When Cd4ZnSe5 [R3m] is calculated with r²SCAN+rVV10, the bulk over shear modulus is 3.50, the longitudinal sound speed is 3.72 km/s, the transverse sound speed is 1.69 km/s, the mean sound speed is 1.91 km/s, the Debye temperature is 189 K and the minimum lattice thermal conductivity is 0.44 W/(m K).
We ran r²SCAN on Cd$_6$RhO$_8$ [Fm$\bar{3}$m, no. 225] and found that its unscreened plasma energy of free electrons is 1.00 eV, its sunlight absorbed by an opaque piece is 83 %, its daylight through a 10 nm film is 80 % and its mean interband ε2 from 800 to 2500 nm is 0.97.
When BN [F-43m] is calculated with LDA, for one domain at 0 K, the size of the longitudinal piezoelectric coefficient d along c is 0.0 pC/N.
When Y4C2Se [R-3m] is calculated with r²SCAN+rVV10, the resistivity times mean free path along worst axis is 301 ×10⁻¹⁶ Ω m².
When TmAsS [Pnma, no. 62] is calculated with r²SCAN, the mean phonon frequency is 172 cm-1, the Debye temperature of the mean phonon frequency is 330 K, the widest phonon gap is 0 cm-1, the zero point energy is 32.0 meV/atom and the isochoric specific heat at 298 K is 0.254 J/(g K).
When Ag vacancy in Ag2CdSnSe3S [Cm] (in the growth that favours it most) is calculated with r²SCAN+rVV10 with HSE06 band edges, the formation energy with Fermi level at valence band top (charge +1) is 1.09 eV, the formation energy with Fermi level at valence band top (charge 0) is 0.81 eV and the formation energy with Fermi level at valence band top (charge -1) is 0.86 eV.
When B$_4$PAs$_2$Sb [R3m, no. 160] is calculated with SevenNet-l3i5 (machine-learned potential), the elastic constant C44 is 60.08 GPa, the Poisson's ratio (Hill average) is 0.278, the Vickers hardness (empirical estimate) is 10.09 GPa, the longitudinal speed of sound in a polycrystal is 6.582 km/s, the transverse speed of sound in a polycrystal is 3.648 km/s and the elastic Debye temperature is 498.5 K.
When Hf$_2$TaNi [P4/mmm, no. 123] is calculated with r²SCAN, the mean Bader charge (Hf) is 1.07 e, the mean Bader charge (Ta) is -0.78 e and the mean Bader charge (Ni) is -1.36 e.
When Nb$_6$MoSn [Pm$\bar{3}$, no. 200] is calculated with PBEsol, the formation energy is -0.13 eV per atom.
When K2NaNbO4 [I-4] is calculated with HSE06+BSE, the binding energy of the lowest direct exciton is 1.712 eV, the energy of the lowest bright exciton is 4.166 eV and the refractive index at 589 nm with excitons is 1.722.
We ran HSE06 with r²SCAN's spin-orbit shift on GaSe/MoTeS bilayer and found that its calculated lower sheet's gap is 1.49 eV and its calculated upper sheet's gap is 2.98 eV.
We ran MACE-MPA-0 (machine-learned potential) on Ti2NbSn [Cmcm] (remark: without LO-TO splitting) and found that its highest zone-center phonon is 221 cm⁻¹.